tetragonal Rh$_2$AuZn$_3$ in P4/mmm, no. 123; r2SCAN; states at the Fermi level 0.25 per eV per atom
Mn2P in P4/nmm; r2SCAN; states at the Fermi level 0.45 per eV per atom
monoclinic H$_2$ICl$_2$ in C2/c, no. 15; r²SCAN+rVV10; states at the Fermi level 0.072 per eV per atom
orthorhombic Sr$_5$In$_2$ in Ibam, no. 72; r2SCAN; states at the Fermi level 0.20 per eV per atom
monoclinic PtAuSn$_6$ in C2/m, no. 12; r2SCAN; states at the Fermi level 0.50 per eV per atom
orthorhombic MoCo$_2$Ru in Pmm2, no. 25; r2SCAN; states at the Fermi level 0.77 per eV per atom
tetragonal Cu$_3$In in I4/mmm, no. 139; r2SCAN; states at the Fermi level 0.26 per eV per atom
K4AgNp3O12 in Im-3m; r²SCAN+U; states at the Fermi level 0.17 per eV per atom
monoclinic Mg$_3$Zn$_2$In$_2$ in C2/m, no. 12; r2SCAN; states at the Fermi level 0.31 per eV per atom
monoclinic MgGa$_2$Al$_3$ in C2/m, no. 12; r2SCAN; states at the Fermi level 0.37 per eV per atom
monoclinic La$_3$Ir$_2$Ge$_4$ in C2/m, no. 12; r2SCAN; states at the Fermi level 0.40 per eV per atom
monoclinic Au$_3$Ga$_2$Bi$_2$ in C2/m, no. 12; r2SCAN; states at the Fermi level 0.25 per eV per atom